Q: What does r2SCAN+U give for PbMnO(BO3) in Pnma (T/K = 600)?
A: The phonon frequency below which 50% of the heat is carried is 43 1/cm and the phonon frequency below which 90% of the heat is carried is 282 1/cm.

Q: What does r2SCAN give for Ti3Pt4Sb4 in I-42m (T/K = 600)?
A: The phonon frequency below which 50% of the heat is carried is 45 1/cm and the phonon frequency below which 90% of the heat is carried is 84 1/cm.

Q: What does r2SCAN give for BaTa2O6 in Pbam (T/K = 600)?
A: The phonon frequency below which 50% of the heat is carried is 100 1/cm and the phonon frequency below which 90% of the heat is carried is 390 1/cm.

Q: What does r2SCAN+rVV10 give for AgCd2GaTe4 in I-42m (T/K = 300)?
A: The phonon frequency below which 50% of the heat is carried is 21 1/cm and the phonon frequency below which 90% of the heat is carried is 61 1/cm.

Q: What does r2SCAN+rVV10 give for CrTeSe4 in C2/m (at 300 K)?
A: The phonon frequency below which 50% of the heat is carried is 49 1/cm and the phonon frequency below which 90% of the heat is carried is 99 1/cm.

Task: estimate the r2SCAN result for MgO in P6_3/mmc (T/K = 600).
Answer: phonon frequency below which 50% of the heat is carried 242 1/cm and phonon frequency below which 90% of the heat is carried 408 1/cm

Task: estimate the r2SCAN result for MgIn2O4 in P4_122 (T/K = 600).
Answer: phonon frequency below which 50% of the heat is carried 50 1/cm and phonon frequency below which 90% of the heat is carried 97 1/cm

Q: What does r2SCAN give for Pb2YSbO6 in C2/c (T/K = 300)?
A: The phonon frequency below which 50% of the heat is carried is 38 1/cm and the phonon frequency below which 90% of the heat is carried is 222 1/cm.

Task: estimate the r2SCAN result for Gd5Ru2O12 in C2/m (T/K = 300).
Answer: phonon frequency below which 50% of the heat is carried 57 1/cm and phonon frequency below which 90% of the heat is carried 203 1/cm

Task: estimate the r2SCAN result for La2Ti4O11 in C2/c (T/K = 300).
Answer: phonon frequency below which 50% of the heat is carried 52 1/cm and phonon frequency below which 90% of the heat is carried 215 1/cm

Q: What does r2SCAN give for AgTeO4 in P21/c (at 300 K)?
A: The phonon frequency below which 50% of the heat is carried is 69 1/cm and the phonon frequency below which 90% of the heat is carried is 170 1/cm.

Q: What does r2SCAN give for Ta in P-421m (at 600 K)?
A: The phonon frequency below which 50% of the heat is carried is 55 1/cm and the phonon frequency below which 90% of the heat is carried is 135 1/cm.

Task: estimate the r2SCAN result for ScVO4 in P2/c (T/K = 300).
Answer: phonon frequency below which 50% of the heat is carried 133 1/cm and phonon frequency below which 90% of the heat is carried 483 1/cm

Q: What does r2SCAN+U give for In2AlVO6 in R3 (T/K = 600)?
A: The phonon frequency below which 50% of the heat is carried is 70 1/cm and the phonon frequency below which 90% of the heat is carried is 156 1/cm.

Task: estimate the r2SCAN result for K3VO(CO3)(O2)2 in Cm (T/K = 300).
Answer: phonon frequency below which 50% of the heat is carried 42 1/cm and phonon frequency below which 90% of the heat is carried 92 1/cm

Q: What does r2SCAN give for La6Sb4O12Se3 in Fd-3m (T/K = 300)?
A: The phonon frequency below which 50% of the heat is carried is 34 1/cm and the phonon frequency below which 90% of the heat is carried is 119 1/cm.